1. rhombohedral HfCaO3 in #148: HSE06 hybrid DFT calculated direct gap Eg^dir 6.74 eV